Simulation summary

DFT (r2SCAN) run on Mn2CdGe (I4mm) (remark: doubtful: the cells may be in different spin or electronic states, so their differences needn't come from the stated change) finished: unit cell volume (Z = 2) = 118.3 Å³, volume per atom = 14.79 Å³
DFT (r2SCAN) run on ZrNb2SiC4 (R3m) finished: volume of the conventional unit cell (hexagonal axes, 24 atoms) = 264.3 Å³, volume per atom = 11.01 Å³
DFT (PBE) run on CoNi2TeO6 (R3, #146) finished: unit cell volume (hexagonal axes, 30 atoms) = 322.7 Å³, volume per atom = 10.76 Å³
PW91 run on cubic Laves phase HfNi2 finished: unit-cell volume (24 atoms) = 332.6 Å³
DFT (r2SCAN) run on MnNi2CuN (P4/mmm, #123) finished: cell volume V = 53.60 Å³, number of atoms in the cell = 5, volume per atom = 10.72 Å³
PBE+D3(BJ) run on Ga2B2N3P (P3m1) finished: cell volume V (Z = 1) = 92.30 Å³
PET-OMat-S+D3(BJ) (machine-learned potential) run on ordered In0.5Sc0.25Al0.25N (P2/m, #10) finished: cell volume (8 atoms) = 90.01 Å³
r2SCAN+rVV10 run on NaMgIn2Cl5 (Cmc21, #36) finished: cell volume V = 950.0 Å³, number of formula units Z = 4
r2SCAN0 run on thenardite (sodium sulfate) (Fddd, #70) finished: volume of the unit cell (Z = 8) = 687.7 Å³, volume per atom = 12.28 Å³
DFT (r2SCAN) run on Co3Si (Fm-3m) finished: volume of the unit cell = 170.2 Å³, number of formula units Z = 4
DFT (PBEsol) run on Sr2Ca2Mg2P2BiSb (Cm, #8) finished: volume of the unit cell (20 atoms) = 562.7 Å³
DFT (r2SCAN) run on La15YIn4 (P4/mmm, #123) finished: unit cell volume = 672.8 Å³, number of atoms in the cell = 20